| Crystal | Space group | Method | Area fraction of {0001} facets in the Wulff shape [%] |
|---|---|---|---|
| Cu5In | P-62m | r²SCAN | 9.1 |